Ti3Co3SbTe3 (R3m), orbitals: Co Sb Te Ti / r2SCAN+rVV10 / relative Sb-p weight at the conduction band edge of the isolated layer 6 % / Te s-projected share of the lowest unoccupied states of the isolated monolayer 0.0 % / relative Te-p weight at the conduction band edge of the isolated layer 5 % / Ti s-projected share of the lowest unoccupied states of the isolated monolayer 0.0 % / Ti d-orbital contribution to the CBM of an isolated layer 47 %
Sb2O6S (C2), orbitals: O S Sb / r2SCAN+D4 / relative Sb-p weight at the conduction band edge of the isolated layer 71 %